DFT results

cubic HfSi (Pm3̄m) by DFT (PBE) → cell volume V (2 atoms) 35.52 Å³, volume per atom 17.76 Å³
trigonal AlBNP (P3m1) by rev-vdW-DF2 → unit cell volume (Z = 1) 52.69 Å³
NaCl-type ScSb by SCAN → cell volume V (8 atoms) 201.4 Å³
tetragonal ScPt₂Zn (I4/mmm) by rev-vdW-DF2 → unit cell volume (Z = 2) 125.7 Å³
trigonal CsTl₂I₃ (P3̄m1) by r2SCAN meta-GGA → unit cell volume 290.4 Å³, number of formula units Z 1
hexagonal ScPbPBr₂ (P6̄m2) by r²SCAN+rVV10 → unit cell volume 182.3 Å³, number of atoms in the cell 5, volume per atom 36.45 Å³
tetragonal Zr₃W₂ (I4/mmm) by r²SCAN-L → unit cell volume (Z = 2) 199.3 Å³
bcc Na by PBE0 → cell volume 75.34 Å³, number of atoms in the cell 2
trigonal RbTlZn₂Sb₂ (P3̄m1) by r2SCAN meta-GGA → volume of the conventional unit cell (Z = 1) 189.6 Å³
cubic Mn₂FeSn (F4̄3m) by DFT (PBEsol) (remark: doubtful) → cell volume 207.9 Å³, number of atoms in the cell 16
tetragonal PbBiSbTe₄ (I4̄m2) by DFT-LDA → unit cell volume 480.6 Å³, number of atoms in the cell 14
tetragonal Zn₂Ag₂Al (I4/mmm) by PET-MAD-S 1.6 (machine-learned potential) → unit cell volume (Z = 2) 158.2 Å³
tetragonal KGe₂Br₅ (I4/mcm) by r²SCAN+rVV10 → unit cell volume 941.1 Å³, number of atoms in the cell 32
rhombohedral AlB₆As₇ (R3) by DFT (PBEsol) → volume of the unit cell (hexagonal axes, Z = 3) 621.4 Å³
monoclinic VSeCl (P2₁/m) by rVV10 (remark: doubtful: the run may have ended in a false, metastable or unconverged electronic or spin state) → unit cell volume 123.1 Å³, number of atoms in the cell 6
δ-TaNi₃ by HSE06 hybrid DFT → unit cell volume 95.58 Å³, number of atoms in the cell 8